Within PET-OMAD-S (machine-learned potential), Ca6Mg2N (Fm-3m) is found to have a lowest optical phonon at the zone centre (negative if imaginary) of 59.92 cm⁻¹, a mean linear thermal expansion coefficient at 300 K of 12.32 10⁻⁶/K, a mean Grüneisen parameter at 300 K of 0.707, a heat capacity at constant pressure at 300 K of 212.85 J/(mol K) and an entropy at 298.15 K of 303.30 J/(mol K).

MgAuIn (F-43m) was studied in DFT-PBEsol, where its lowest optical phonon at the zone centre (negative if imaginary) equals 129.2 cm⁻¹, its mean linear thermal expansion coefficient at 300 K equals 14.30 10⁻⁶/K, its mean Grüneisen parameter at 300 K equals 1.729, its heat capacity at constant pressure at 300 K equals 74.40 J/(mol K) and its entropy at 298.15 K equals 121.50 J/(mol K).

LaAgSn (F-43m) was studied in PET-OMAD-S (machine-learned potential), where its lowest optical phonon at the zone centre (negative if imaginary) equals 116.0 cm⁻¹, its mean linear thermal expansion coefficient at 300 K equals 18.09 10⁻⁶/K, its mean Grüneisen parameter at 300 K equals 2.420, its heat capacity at constant pressure at 300 K equals 76.26 J/(mol K) and its entropy at 298.15 K equals 141.87 J/(mol K).

PtCoO2 delafossite was studied in DFT (r2SCAN), where its lowest optical phonon at the zone centre (negative if imaginary) equals 162.9 cm⁻¹, its mean linear thermal expansion coefficient at 300 K equals 5.267 10⁻⁶/K, its thermal expansion coefficient across the c axis at 300 K equals 6.208 10⁻⁶/K, its thermal expansion coefficient along the c axis at 300 K equals 3.384 10⁻⁶/K, its mean Grüneisen parameter at 300 K equals 1.438 and its heat capacity at constant pressure at 300 K equals 70.48 J/(mol K).

Within DFT-PBEsol, alpha-silver aluminate (AgAlO2) (at 6 GPa) is found to have a lowest optical phonon at the zone centre (negative if imaginary) of 95.82 cm⁻¹, a thermal expansion coefficient across the c axis at 300 K of 7.694 10⁻⁶/K, a heat capacity at constant pressure at 300 K of 72.32 J/(mol K) and an entropy at 298.15 K of 67.92 J/(mol K).

Pb2SnS3 (P-3m1) was studied in DFT-PBEsol, where its lowest optical phonon at the zone centre (negative if imaginary) equals 48.19 cm⁻¹, its mean linear thermal expansion coefficient at 300 K equals 21.47 10⁻⁶/K, its thermal expansion coefficient across the c axis at 300 K equals 23.02 10⁻⁶/K, its thermal expansion coefficient along the c axis at 300 K equals 18.36 10⁻⁶/K, its mean Grüneisen parameter at 300 K equals 2.414 and its heat capacity at constant pressure at 300 K equals 151.74 J/(mol K).

ordered MgSe0.5Te0.5 (P3m1) was studied in DFT (r2SCAN), where its lowest optical phonon at the zone centre (negative if imaginary) equals 51.09 cm⁻¹, its mean linear thermal expansion coefficient at 300 K equals 5.972 10⁻⁶/K, its thermal expansion coefficient across the c axis at 300 K equals 8.103 10⁻⁶/K, its thermal expansion coefficient along the c axis at 300 K equals 1.710 10⁻⁶/K, its mean Grüneisen parameter at 300 K equals 0.590 and its heat capacity at constant pressure at 300 K equals 46.62 J/(mol K).

Within DFT-PBEsol, Ba2ZrTiO6 (Fm-3m) is found to have a lowest optical phonon at the zone centre (negative if imaginary) of 112.1 cm⁻¹, a mean linear thermal expansion coefficient at 300 K of 8.897 10⁻⁶/K, a mean Grüneisen parameter at 300 K of 1.807, a heat capacity at constant pressure at 300 K of 209.6 J/(mol K) and an entropy at 298.15 K of 232.7 J/(mol K).